DFT results

Within r²SCAN, AgCuHgSiSe4 (I-4) (remark: may be too low, without LO-TO splitting) is found to have an ω_max of 413 1/cm.
Within r2SCAN+rVV10, Bi2EuCaCs2 (P-4m2) is found to have an ω_max of 174 1/cm, a highest zone-center longitudinal optical phonon frequency of 168 1/cm, an average phonon frequency of 74 1/cm, a θD (from mean phonon frequency) of 142 K, a largest gap in the vibrational density of states (VDOS) of 22 1/cm and a phonon zero-point energy EZP of 13.8 meV/atom.
Within r2SCAN+rVV10, Sr4SiP4 (P42/nmc) is found to have an ω_max of 445 1/cm, a highest zone-center longitudinal optical phonon frequency of 445 1/cm, an average phonon frequency of 188 1/cm, a θD (from mean phonon frequency) of 361 K, a largest gap in the vibrational density of states (VDOS) of 75 1/cm and a phonon zero-point energy EZP of 35.0 meV/atom.
double perovskite IrMgNd2O6 was studied in r²SCAN, where its ω_max equals 693 1/cm, its average phonon frequency equals 334 1/cm, its θD (from mean phonon frequency) equals 640 K, its largest gap in the vibrational density of states (VDOS) equals 36 1/cm, its phonon zero-point energy EZP equals 62.0 meV/atom and its gravimetric heat capacity at constant volume (298 K) equals 0.327 J/g·K.